{"compound": "rhombohedral K5Na3I8", "space_group": "R-3m", "method": "r2SCAN+rVV10", "electric field gradient (EFG) Vzz at sodium nuclei [×10²¹ V/m²]": 0.09, "Na-site field-gradient asymmetry parameter": 0.89, "Na quadrupolar coupling constant CQ (absolute value) [MHz]": 0.226, "highest Na NQR frequency [MHz]": 0.127}